Formula	Space group	Case	experiment	Theory	Result
Ni9Co2As	P4/mmm, No. 123	-2.4% biaxial strain in (001), no Poisson relaxation	-	PBEsol+DMFT	electronic specific heat coefficient 198.6 mJ/(mol K²)
TaN	P-62m, No. 189	-	TaN (phase not stated): standard entropy 42.677 J/(mol K) (298 K)	r2SCAN, harmonic	ratio of the upper to the lower edge of the first phononic band gap (r2SCAN, 1 if gapless) 2.18; r2SCAN ZPE 74.4 meV/atom; S_vib(298 K, r2SCAN) 36.0 J/(mol K)